Calculated properties

According to r²SCAN+U, CoF6K (space group R-3m, no. 166) has a formation enthalpy of -1.96 eV per atom.
According to DFT-HSE06, In3GaO6 (space group R-3) has a formation enthalpy of -1.69 eV per atom.
At the PET-OMAD-S (machine-learned potential) level, BiKSSe (space group R3m, no. 160) shows a formation enthalpy of -0.81 eV per atom.
According to DFT-r2SCAN, CuIr3 (space group Pm-3m, no. 221) has a formation enthalpy of 0.22 eV per atom.
At the DFT-r2SCAN level, C3CsFeN3 (space group Fm-3m, no. 225) shows a formation enthalpy of -0.22 eV per atom.
According to DFT-r2SCAN, LiNNpSe (space group R-3m, no. 166) has a formation enthalpy of -1.61 eV per atom.
At the DFT-r2SCAN level, KCa2Mo2O8(OH)·H2O (space group Cm, no. 8) shows a formation enthalpy of -2.26 eV per atom.
According to DFT-r2SCAN, Fe5Al2SiB2 (space group Pm) has a formation enthalpy of -0.20 eV per atom.
According to DFT-r2SCAN, Ag2MoO12Te4 (space group C2/c, no. 15) has a formation enthalpy of -1.16 eV per atom.
At the r²SCAN+rVV10 level, ZrSeS (space group P63mc) shows a formation enthalpy of -1.68 eV per atom.
According to r²SCAN+U, BaNiO5Pr2 (space group Immm, no. 71) has a formation enthalpy of -2.96 eV per atom.
According to r²SCAN+U, delafossite CuAlO2 (space group R-3m) has a formation enthalpy of -2.38 eV per atom.
According to DFT (LDA), Au2GeS2Se2Sr (space group P21212, no. 18) (remark: doubtful: it includes the strain energy of another functional's geometry) has a formation enthalpy of -0.65 eV per atom.
At the DFT-r2SCAN level, CuAu11 (space group Cmcm) shows a formation enthalpy of 0.02 eV per atom.
At the DFT-r2SCAN level, YIrAl (space group Pbcm) shows a formation enthalpy of -0.99 eV per atom.
At the DFT-r2SCAN level, TiNb2C2 (space group C2/c) shows a formation enthalpy of -0.70 eV per atom.